Q: What does DFT (r2SCAN) give for PrMg2Zn4 (P4/nmm) (remark: 4f moments left out)?
A: The magnetic moment is 0.00 μB/atom.